With r²SCAN+U+rVV10, we obtain for V$_3$P$_4$O$_{14}$ [P$\bar{1}$, no. 2] a unit cell volume of 472.5 Å³, a number of formula units Z of 2 and a volume per atom of 11.25 Å³.
With LDA, we obtain for Ge$_5$Si$_2$C [P3m1, no. 156] a unit cell volume of 148.5 Å³, a number of formula units Z of 1 and a volume per atom of 18.56 Å³.
With r2SCAN, we obtain for OsAg$_3$Na$_2$O$_6$ [C2/m, no. 12] a unit cell volume (Z = 2) of 338.4 Å³ and a volume per atom of 14.10 Å³.
Calculations on Hf4TaN4 [I4/m] with r²SCAN+SOC yield a unit cell volume (18 atoms) of 224.6 Å³.
Calculations on Ta2Fe [I4/mcm] with r2SCAN yield a unit cell volume of 188.4 Å³ and a number of formula units Z of 4.
Calculations on C22H12Se4 [P-1] with rVV10 yield a unit cell volume (Z = 2) of 871.9 Å³.
With r²SCAN+rVV10, we obtain for Ga2GeO5 [P21/c] a unit cell volume (Z = 4) of 388.5 Å³.
Calculations on Zr2S2TeSe [P3m1] with PBE+D3(BJ) yield a unit cell volume of 289.6 Å³, a number of formula units Z of 2 and a volume per atom of 24.13 Å³.
With r²SCAN+rVV10, we obtain for Dy$_3$NTe$_3$ [P2$_1$/c, no. 14] a unit cell volume of 778.4 Å³ and a number of formula units Z of 4.
Calculations on CoSb2O6 [P42/mnm] with PBE yield a unit cell volume (18 atoms) of 218.8 Å³.
With PET-OMAD-S (machine-learned potential), we obtain for ordered Mg$_{0.5}$Zn$_{0.5}$GeO$_3$ [R3, no. 146] a unit cell volume (hexagonal axes, 30 atoms) of 295.8 Å³.
Calculations on Au$_5$Cu [Amm2, no. 38] with r2SCAN yield a unit cell volume (12 atoms) of 200.8 Å³.
Calculations on fluorite-type PtSn2 [Fm-3m] with r2SCAN yield a unit cell volume (12 atoms) of 273.1 Å³ and a volume per atom of 22.75 Å³.
Calculations on Cu$_3$Li [Pm$\bar{3}$m, no. 221] with SevenNet-l3i5 (machine-learned potential) yield a unit cell volume of 47.51 Å³ and a number of atoms in the cell of 4.
Calculations on Pt$_{15}$Mn [Pm$\bar{3}$m, no. 221] with PBEsol yield a unit cell volume of 241.5 Å³, a number of atoms in the cell of 16 and a volume per atom of 15.09 Å³.
Calculations on InKCs$_2$F$_4$ [Cm, no. 8] with PBEsol yield a unit cell volume of 388.8 Å³, a number of atoms in the cell of 16 and a volume per atom of 24.30 Å³.
With r2SCAN, we obtain for LiHfS2 [R3m] a unit cell volume (hexagonal axes, 12 atoms) of 214.3 Å³.
Calculations on LaB$_6$ [Pm$\bar{3}$m, no. 221] with SCAN yield a unit cell volume (Z = 1) of 71.07 Å³.
Calculations on Pd$_3$Cu$_5$Co [Imm2, no. 44] with EAM (force field) yield a unit cell volume of 232.2 Å³ and a number of atoms in the cell of 18.
Calculations on Li$_4$PdYb [F$\bar{4}$3m, no. 216] with r2SCAN yield a unit cell volume (Z = 4) of 431.8 Å³.
Calculations on Ba$_5$C$_2$F$_2$ [P2$_1$/m, no. 11] with r2SCAN yield a unit cell volume (Z = 6) of 1855 Å³.
With PET-OMAD-S (machine-learned potential), we obtain for Ba3SrZr2Nb2O12 [I4mm] a unit cell volume of 558.5 Å³ and a number of formula units Z of 2.
With r2SCAN, we obtain for CaPt5P [P4/mmm] a unit cell volume of 112.7 Å³, a number of formula units Z of 1 and a volume per atom of 16.10 Å³.
With r²SCAN+rVV10, we obtain for ErGdRb$_2$S$_4$ [P$\bar{3}$m1, no. 164] a unit cell volume (8 atoms) of 215.2 Å³.
Calculations on Pa$_2$MnO$_6$ [I4/mmm, no. 139] with r²SCAN+U yield a unit cell volume (18 atoms) of 226.3 Å³.
With r2SCAN, we obtain for AgNO$_3$ [R3m, no. 160] a unit cell volume (hexagonal axes) of 182.1 Å³ and a number of atoms in the cell of 15.
Calculations on CaLi$_4$N$_2$ [R$\bar{3}$m, no. 166] with LDA yield a unit cell volume (hexagonal axes) of 243.6 Å³ and a number of atoms in the cell of 21.
Calculations on GaThSi [I$\bar{4}$m2, no. 119] with r2SCAN yield a unit cell volume (Z = 4) of 256.6 Å³.
With MACE-MPA-0 (machine-learned potential), we obtain for Ga$_3$CaSi [I4mm, no. 107] a unit cell volume (Z = 2) of 205.8 Å³.
Calculations on K6Na5Al3H18 [Cmmm] with r2SCAN yield a unit cell volume (64 atoms) of 1053 Å³.
Calculations on HfSi$_4$C$_5$ [R3m, no. 160] with PET-OMat-S (machine-learned potential) yield a unit cell volume (hexagonal axes, Z = 3) of 347.6 Å³ and a volume per atom of 11.59 Å³.
With r2SCAN, we obtain for Ga$_3$CuSr$_2$ [Pmm2, no. 25] a unit cell volume of 148.9 Å³ and a number of formula units Z of 1.